Within r²SCAN, SnPO4 (space group C2/m) is found to have an energy above hull of 47 meV/atom, a cohesive energy of 5.09 eV/atom, a density of 4.42 g/cm³ and a formation energy with spin-orbit coupling of -2.082 eV/atom.
W_Cr in CrRu3 (space group P-6m2, hexagonal) (1 in 9) was studied in HSE06 (remark: doubtful: the cells may differ in a second way, such as a distortion that only some of them made, so their differences needn't come from the stated change), where its substitution energy equals -1.6 eV.